Computed values

Formula; Symmetry; System; Functional; Computed band gap [eV]; experiment
bismuthinite (Bi2S3); Pnma; -2.4% uniaxial strain along [001]; HSE06+D3(BJ); 1.77; unstrained Bi2S3 (Pnma): band gap 1.3 eV (direct)
rhombohedral Al3B; R-3m, #166; -; r²SCAN; 0.00; -
Zr2Ti4Ga3C3; C2/c; -; r²SCAN; 0.00; -
tetragonal MgIn2SnSb4; P-42m, #111; -; HSE; 0.28; -
hexagonal Mg9Si5; P6_3/m, #176; -; HSE; 0.17; -
orthorhombic Hf3Ti2In; Cmmm, #65; at p = 1.5 GPa; HSE; 0.00; -
monoclinic KInO; C2/m, #12; -; HSE; 0.87; -
tetragonal GeSiS4; I-4, #82; -; HSE; 3.48; -